cubic K2SiF6, electrons by HSE06+SOC -> Seebeck coefficient at 900 K (doping 1e+18 per cm³) -562 μV/K, Seebeck coefficient at 900 K (doping 1e+19 per cm³) -364 μV/K, Seebeck coefficient at 900 K (doping 1e+20 per cm³) -178 μV/K
GdPdHg (space group P-62m) by r2SCAN meta-GGA -> states at the Fermi level per eV per atom of its element (Gd 5d) 0.97, states at the Fermi level per eV per atom of its element (Gd 4f) 0.062, states at the Fermi level per eV per atom of its element (Pd 4d) 0.14, states at the Fermi level per eV per atom of its element (Hg 5d) 0.020
Al2CO (space group Pna21, #33) by the study of doping limits (r²SCAN, against HSE06's band edges) -> p-type doping limit above the valence-band top 1.12 eV, n-type doping limit below the conduction-band bottom 0.95 eV
P4O6S (space group P21/c, #14) by r²SCAN+rVV10 -> electron mass (at 3° from the normal to the ab plane) 1.4 m_e, electron mass (at 3° from a) 1.9 m_e, electron mass (along b) 4.7 m_e